Simulation summary

HSE06+BSE predicts that cubic Rb2SiF6 has a binding energy of the lowest direct exciton of 1.884 eV and a refractive index at 589 nm with excitons of 1.425. As measured, Rb2SiF6 (Fm-3m) has a refractive index of 1.3534 (at 589 nm).
r2SCAN+rVV10 with HSE06 band edges predicts that I substituting for Te in InSiTe3 in No. 162 (growth conditions most conducive to defect formation) (remark: further charges may be stable) has a formation energy with Fermi level in mid gap of 0.68 eV.
r2SCAN+rVV10 predicts that RbKZn2BiAs in P3m1 has a field gradient Vzz (Rb) of -3.22 ×10²¹ V/m², a field gradient's asymmetry (Rb) of 0.00, a quadrupole coupling size (Rb) of 10.4 MHz, a highest NQR line (Rb) of 5.20 MHz, a field gradient Vzz (K) of -0.72 ×10²¹ V/m² and a field gradient's asymmetry (K) of 0.00.
r2SCAN+U predicts that ZnCo2F6 in No. 162 (at T = 300 K) has a frequency below which heat is carried (50%) of 76 cm-1 and a frequency below which heat is carried (90%) of 197 cm-1.
GFN1-xTB (tight binding) gives MgZr4Se8 in No. 12 (remark: doubtful: it relaxed to a cell whose proportions differ from the given one's by over 8%) a density of states within about 0.4 eV of the Fermi level of 1.950 states/eV per atom.
DFT-r2SCAN predicts that Ni12GeB5 in No. 71 has a width of hyperbolic range of 0.00 eV and a mean interband ε2 from 800 to 2500 nm of 55.
r2SCAN with HSE06's shift predicts that amorphous In80Sn20 oxide (remark: a learned potential made the glass) has a refractive index at 633 nm of 2.142.
DFT-r2SCAN predicts that B2 MgAu(110) surface in No. 221 (MgAu termination above MgAu) has a surface energy of 0.92 J/m2.
DFT-r2SCAN gives CaGeO3 perovskite in No. 62 an elastic constant (C11) of 341 GPa, an elastic constant (C12) of 127 GPa, an elastic constant (C13) of 113 GPa, an elastic constant (C22) of 333 GPa, an elastic constant (C23) of 146 GPa and an elastic constant (C33) of 348 GPa.
DFT-PBEsol gives WO3 in P21/c a formation energy of -2.21 eV/atom. As measured, WO3 (yellow, P21/c) has a formation enthalpy of -840 kJ/mol, or -2.18 eV/atom (298 K).
DFT-HSE06 gives defect chalcopyrite CdGa2Se4 an electronic permittivity of 6.36, a refractive index of 2.52, a birefringence of 0.006, a reflectance below the gap of 0.187 and an electronic polarisability of 27.3 Å³ per formula unit. Measurements on CdGa2Se4 (I-4) find an electronic permittivity of 6.7 (in the basal plane).
DFT-r2SCAN predicts that Na5LiO2Se in No. 123 has an energy above hull of 46 meV/atom, a cohesive energy of 3.07 eV/atom and a density of 2.26 g/cm³.
r2SCAN+SOC gives electrons as charge carriers in K3Ta(O2)4 in No. 121 a Seebeck coefficient at 900 K (doping 1e+18 per cm³) of -783 μV/K, a Seebeck coefficient at 900 K (doping 1e+19 per cm³) of -585 μV/K, a Seebeck coefficient at 900 K (doping 1e+20 per cm³) of -388 μV/K and a Seebeck coefficient at 900 K (doping 1e+21 per cm³) of -198 μV/K.
DFT-r2SCAN gives Co4As3PSeS3 in R3 a hole mass (harmonic mean over directions) of 0.469 m_e, a highest zone-centre vibration of the computed cell of 405.2 cm⁻¹ and an energy of mixing from Co4P4SeS3 and Co4As4SeS3 in the R3 structure of -2.342 meV/atom.
r2SCAN+rVV10 predicts that C8H8O2 in No. 2 has an elastic constant (C24) of -8.5 GPa, an elastic constant (C25) of 3.5 GPa, an elastic constant (C26) of -3.3 GPa, an elastic constant (C34) of -19.6 GPa, an elastic constant (C35) of 8.1 GPa and an elastic constant (C36) of -9.9 GPa.
r2SCAN+rVV10 with HSE06 band edges gives Se vacancy in Mo2Se3S in P3m1 (site 1a at 0 0 0.62) (remark: further charges may be stable) a unpaired electrons (charge 0) of 0.00 and a unpaired electrons (charge -1) of 1.
r2SCAN+rVV10 gives 3R-MoSeS (at T = 600 K) a cubic forces at classical thermal displacements percent of harmonic of 17, a four phonon percent of heat carrying phonons scattering of 4 and a tunnelling percent of conductivity of 0.00.
DFT-r2SCAN predicts that CsNb(PO4)2(11-2) surface in No. 12 (2 O termination above O, from the bulk band edges) has a surface electron affinity of 4.97 eV.
r2SCAN+U predicts that Mg6VO8 in No. 225 has a site moments (V) of 0.80 μB.
r2SCAN+rVV10 predicts that a PdCu3(111) [Pm-3m]/Ba3As2O8(0001) [R-3m] stack has a shortest distance across of 2.49 Å and an interface dipole of 2.25 eV.
DFT-r2SCAN gives Mg4Ag5Zn in No. 123 a bulk modulus of 76 GPa.
DFT-r2SCAN predicts that Y2RhIrGe2 in No. 26 has an electrons per atom (filled shells, Y 4d) of 2.1, a band centre from the Fermi level (filled shells, Y 4d) of -2.60 eV, an electrons per atom (filled shells, Rh 4d) of 8.4, a band centre from the Fermi level (filled shells, Rh 4d) of -2.66 eV, an electrons per atom (filled shells, Ir 5d) of 8.0 and a band centre from the Fermi level (filled shells, Ir 5d) of -2.92 eV.
PET-OMat-S (machine-learned potential) predicts that VNi2Al in No. 123 has a formation energy of -0.39 eV/atom.
r2SCAN+U gives MgNiNpO6 in No. 15 an electrons per atom (filled shells, O 2p) of 4.7 and a band centre from the valence band top (filled shells, O 2p) of -2.69 eV.